Simulation summary

r2SCAN meta-GGA gives Sc2MgGeC (P4/mmm) a unit cell volume of 84.65 Å³, a number of formula units Z of 1 and a volume per atom of 16.93 Å³.
PET-OMAD-S (machine-learned potential) gives Li2Ag2SeS (#6) a volume of the conventional unit cell of 109.6 Å³ and a number of formula units Z of 1.
r2SCAN+rVV10 gives Zr2PCl2 (P-3m1) a conventional cell volume (5 atoms) of 107.2 Å³ and a volume per atom of 21.43 Å³.
r2SCAN meta-GGA gives Zr8Ge2C7 (#164) a cell volume V (Z = 1) of 238.9 Å³ and a volume per atom of 14.05 Å³.
r2SCAN meta-GGA predicts that Pt3Al (#166) has a unit cell volume (hexagonal axes) of 176.5 Å³ and a number of formula units Z of 3.
PET-OMAD-S (machine-learned potential) gives TiGa3N4 (#221) a cell volume of 76.10 Å³, a number of formula units Z of 1 and a volume per atom of 9.512 Å³.
r2SCAN meta-GGA predicts that Ir2VAl (#225) has a volume of the unit cell of 221.8 Å³, a number of atoms in the cell of 16 and a volume per atom of 13.86 Å³.
HISS gives NiAs-type PtSn a unit cell volume (4 atoms) of 79.70 Å³.